First-principles data

We ran DFT-PBEsol on rock-salt NaBr (space group Fm-3m) and found that its unit cell volume is 208.6 Å³, its number of atoms in the cell is 8 and its volume per atom is 26.08 Å³.
When SrHfBi6 intermetallic (space group P4/mmm) is calculated with PET-OMat-S (machine-learned potential), the unit cell volume (8 atoms) is 245.1 Å³.
We ran HISS on MgMoO4 (space group P21/c) and found that its unit cell volume (Z = 4) is 630.4 Å³ and its volume per atom is 26.27 Å³.
When cobalt titanium iodide (CoTi3I2) (space group P6_3mc) is calculated with DFT (r2SCAN), the conventional cell volume (Z = 2) is 285.5 Å³.
We ran DFT (r2SCAN) on HfPdCdAl intermetallic (space group F-43m) and found that its volume of the conventional unit cell is 281.8 Å³ and its number of formula units Z is 4.
We ran DFT (r2SCAN) on sodium iron aluminum hydride (NaFeAlH6) (space group F-43m) and found that its unit cell volume (36 atoms) is 301.7 Å³.
When cesium arsenide (Cs3As) (space group P6_3cm) is calculated with vdW-DF-cx, the cell volume (24 atoms) is 1075 Å³.
When SrFeTeO6 (space group C2) is calculated with r²SCAN+U, the unit cell volume is 247.1 Å³ and the number of atoms in the cell is 18.
When rock-salt AlAs is calculated with DFT-PBEsol, the unit cell volume is 144.3 Å³ and the number of atoms in the cell is 8.
We ran DFT (r2SCAN) on palladium zinc arsenide (Pd48Zn6As) (space group Pmm2) and found that its cell volume is 823.4 Å³ and its number of formula units Z is 1.
We ran DFT-PBE on TlPbBr3 (space group Pm-3m) and found that its cell volume V is 210.6 Å³ and its number of formula units Z is 1.
We ran PBE+U on Gd2PtCd2In6 intermetallic (space group P4/mmm) and found that its conventional cell volume is 266.9 Å³, its number of formula units Z is 1 and its volume per atom is 24.26 Å³.
We ran DFT (r2SCAN) on Hf4Pd intermetallic (space group I4/mmm) and found that its unit-cell volume is 205.4 Å³, its number of formula units Z is 2 and its volume per atom is 20.54 Å³.
When tungsten molybdenum sulfide (WMoS4) (space group Pmma) is calculated with PET-OMat-S+D3(BJ) (machine-learned potential), the cell volume V is 210.9 Å³, the number of atoms in the cell is 12 and the volume per atom is 17.58 Å³.
We ran HSE06+D3 on C2H5F6N2As (space group P2_1/c) and found that its unit cell volume (Z = 4) is 673.3 Å³.
We ran DFT (r2SCAN) on Cd2SeTe (space group Pmn2_1) and found that its unit-cell volume is 255.5 Å³, its number of atoms in the cell is 8 and its volume per atom is 31.93 Å³.
We ran DFT-PBEsol on gallium aluminum antimonide (Ga2AlSb3) (space group Cm) and found that its unit cell volume is 691.7 Å³, its number of atoms in the cell is 24 and its volume per atom is 28.82 Å³.
We ran DFT (r2SCAN) on SrCuSi (space group P63/mmc) and found that its conventional cell volume (6 atoms) is 135.7 Å³.
We ran MACE-MPA-0 (machine-learned potential) on Pb2CuTeO6 (space group Fm-3m) (remark: doubtful: it relaxed to a cell whose proportions differ from the given one's by over 8%) and found that its unit cell volume is 544.1 Å³ and its number of atoms in the cell is 40.
When titanium zirconium nitride (TiZrN2) (space group C2/m) is calculated with PET-OMat-S (machine-learned potential), the unit cell volume is 175.7 Å³ and the number of formula units Z is 4.
We ran DFT (r2SCAN) on Ga3BP3Sb (space group Amm2) and found that its unit cell volume is 319.2 Å³ and its number of atoms in the cell is 16.
We ran SevenNet-l3i5 (machine-learned potential) on Zr2GeSiO8 (space group C2/m) and found that its unit cell volume is 265.6 Å³ and its number of formula units Z is 2.
We ran MACE-MPA-0 (machine-learned potential) on AgP3O8 (space group C2/m) and found that its volume of the conventional unit cell (24 atoms) is 319.0 Å³ and its volume per atom is 13.29 Å³.
When gadolinium plutonium selenide (GdPuSe2) (space group R-3m) is calculated with r²SCAN+rVV10, the unit-cell volume (hexagonal axes) is 297.2 Å³ and the number of formula units Z is 3.
We ran DFT (r2SCAN) on indium tantalum oxide (InTaO) (space group P4/nmm) and found that its volume of the conventional unit cell is 93.18 Å³ and its number of formula units Z is 2.
We ran r²SCAN+D3(BJ) on C16H11BrO (space group P1) and found that its volume of the unit cell (Z = 1) is 296.3 Å³.
We ran DFT-PBEsol on ZrTi4Co (space group P4/mmm) and found that its conventional cell volume is 96.85 Å³, its number of formula units Z is 1 and its volume per atom is 16.14 Å³.
When Ga2Al2Te3SSe2 (space group P1) is calculated with DFT-PBEsol, the volume of the conventional unit cell is 275.4 Å³, the number of formula units Z is 1 and the volume per atom is 27.54 Å³.
When CuMg2GaS4 (space group I-42m) is calculated with DFT (r2SCAN), the unit cell volume is 328.6 Å³ and the number of formula units Z is 2.
When alpha-U is calculated with MACE-MPA-0 (machine-learned potential), the conventional cell volume (4 atoms) is 78.21 Å³.
We ran PET-OMat-S (machine-learned potential) on GeAs2STe3 (space group Imm2) and found that its unit cell volume is 386.8 Å³ and its number of formula units Z is 2.
When lanthanum potassium oxide (LaKO2) (space group P6_3/mmc) is calculated with SevenNet-0 (machine-learned potential), the conventional cell volume (8 atoms) is 178.3 Å³ and the volume per atom is 22.28 Å³.